First-principles data

[r2SCAN meta-GGA] tetragonal Au4Cu5Ni [P4/mmm, no. 123]: K0 = 164 GPa
[r2SCAN meta-GGA] orthorhombic BNPa [Cmcm, no. 63]: K0 = 238 GPa